crystal  space group  experimental value  functional  remark  result
Cr2V3Se6  P312  -  r²SCAN  the magnetic order is undecided  largest atomic magnetic moment 3.03 Bohr magnetons; saturation magnetization 0.17 T; energy of the lowest non-ferromagnetic order relative to the ferromagnetic state -74 meV per magnetic atom
rhombohedral sodium gadolinium chloride (Na3GdCl6)  R-3  -  GGA-PBE  -  largest atomic magnetic moment 6.88 Bohr magnetons; saturation magnetization 0.29 T; energy of the lowest non-ferromagnetic order relative to the ferromagnetic state 0.0 meV per magnetic atom
orthorhombic sodium bismuth iron sulfide (NaBi2FeS5)  Cccm  -  r²SCAN  -  largest atomic magnetic moment 3.33 Bohr magnetons; saturation magnetization 0.00 T; energy of the lowest non-ferromagnetic order relative to the ferromagnetic state -506 meV per magnetic atom
tetragonal barium lanthanum copper oxide (BaLa2CuO5)  P4/mbm  saturation moment per atom 0.95 μB (La 422-phase, tetragonal P4/mbm, per Cu atom)  r²SCAN  -  largest atomic magnetic moment 0.61 Bohr magnetons; saturation magnetization 0.08 T; energy of the lowest non-ferromagnetic order relative to the ferromagnetic state 1 meV per magnetic atom
monoclinic Lu3Ni2 intermetallic  C2/m  -  r²SCAN  -  largest atomic magnetic moment 0.04 Bohr magnetons; saturation magnetization 0.03 T; absolute DOS spin polarization at E_F 15 %; energy of the lowest non-ferromagnetic order relative to the ferromagnetic state 4 meV per magnetic atom
ScMn3Co8Si4  Pm-3m  -  r²SCAN  -  largest atomic magnetic moment 3.09 Bohr magnetons; saturation magnetization 1.04 T; absolute DOS spin polarization at E_F 100 %
tetragonal MnGa2 intermetallic  P4/mmm  -  r²SCAN  -  largest atomic magnetic moment 3.45 Bohr magnetons; saturation magnetization 0.00 T; absolute DOS spin polarization at E_F 0.0 %; energy of the lowest non-ferromagnetic order relative to the ferromagnetic state -5 meV per magnetic atom
orthorhombic sodium vanadium oxide (Na5V3O8)  F222  -  r²SCAN  -  largest atomic magnetic moment 1.17 Bohr magnetons; saturation magnetization 0.28 T; energy of the lowest non-ferromagnetic order relative to the ferromagnetic state 9 meV per magnetic atom
tetragonal chromium platinum germanide (CrPt3Ge)  P4/nmm  -  GGA-PBE  -  largest atomic magnetic moment 2.55 Bohr magnetons; saturation magnetization 0.00 T; absolute DOS spin polarization at E_F 0.0 %; energy of the lowest non-ferromagnetic order relative to the ferromagnetic state -386 meV per magnetic atom
CuNiTe2O8  P21/c  -  r²SCAN  -  largest atomic magnetic moment 1.64 Bohr magnetons; saturation magnetization 0.00 T; energy of the lowest non-ferromagnetic order relative to the ferromagnetic state -23 meV per magnetic atom
monoclinic sodium nickel manganese oxide (NaNiMn2O6)  Cm  -  GGA-PBE  -  largest atomic magnetic moment 2.40 Bohr magnetons; saturation magnetization 0.47 T; energy of the lowest non-ferromagnetic order relative to the ferromagnetic state 0.0 meV per magnetic atom
tetragonal barium scandium cobalt phosphide (BaScCo4P4)  P4/mmm  -  r²SCAN  the magnetic order is undecided  largest atomic magnetic moment 0.65 Bohr magnetons; saturation magnetization 0.20 T; absolute DOS spin polarization at E_F 0.0 %; energy of the lowest non-ferromagnetic order relative to the ferromagnetic state 1 meV per magnetic atom